r2SCAN+U+rVV10 gives RbFeCl4 in R-3m a unit cell volume (hexagonal axes, Z = 9) of 1428 Å³.

PBEsol gives cubic perovskite SrSnO₃ a unit cell volume (5 atoms) of 66.92 Å³ and a volume per atom of 13.38 Å³.

PBEsol predicts that Ba₃Be₃As₂PH₃ in R3 has a unit cell volume (hexagonal axes) of 625.5 Å³ and a number of atoms in the cell of 36.

LDA predicts that In3Ga5P2As6 in R3m has a unit cell volume (hexagonal axes, 48 atoms) of 1143 Å³ and a volume per atom of 23.81 Å³.

HSE06 gives ZrGeO4 in I41/a a unit cell volume (Z = 4) of 249.4 Å³.

HSE06+D3 gives Te₄O₉ in R3̄ a unit cell volume (hexagonal axes) of 1072 Å³, a number of atoms in the cell of 78 and a volume per atom of 13.75 Å³.

PET-OMat-S+D3(BJ) (machine-learned potential) predicts that CaBe2As2 in P-3m1 has a unit cell volume (5 atoms) of 85.41 Å³ and a volume per atom of 17.08 Å³.

r2SCAN predicts that Zr₂CrSi₂ in P4/mbm has a unit cell volume (Z = 2) of 171.3 Å³ and a volume per atom of 17.13 Å³.

r2SCAN predicts that LaY₂Mg₂ in Cmcm has a unit cell volume (20 atoms) of 605.4 Å³.

BEEF-vdW predicts that CoSi₄O₁₀ in P4/ncc has a unit cell volume (60 atoms) of 829.8 Å³.

PBEsol+D3(BJ) predicts that NaCdF₃ in Pm3̄m has a unit cell volume of 80.92 Å³ and a number of formula units Z of 1.

PBEsol predicts that Co₃NiSi₈ in Pmmm has a unit cell volume (Z = 1) of 150.8 Å³.